Computed values

Calculations on CoPd$_{5}$ in P$\bar{6}$m2 with SevenNet-0 (machine-learned potential) yield a cell volume (6 atoms) of 89.30 Å³ and a volume per atom of 14.88 Å³.

Calculations on InAl$_{2}$P$_{2}$N in Imm2 with DFT (LDA) yield a cell volume of 212.3 Å³ and a number of atoms in the cell of 12.

With DFT (r2SCAN), we obtain for Ru2B3 in P63/mmc a cell volume of 93.71 Å³ and a number of formula units Z of 2.

Calculations on Au2BiGaO4 in P-3m1 with DFT (PBEsol) yield a cell volume (8 atoms) of 115.6 Å³ and a volume per atom of 14.45 Å³.